We ran DFT (PBEsol) on Hg4 S1 Se1 Te2 [P1] and found that its unit-cell volume (16 atoms) is 492.2 Å³ and its volume per atom is 30.76 Å³. We ran DFT (r2SCAN) on the potassium tantalum selenide KTaSe<sub>2</sub> [P6<sub>3</sub>/mmc, #194] and found that its unit-cell volume is 181.0 Å³ and its number of atoms in the cell is 8.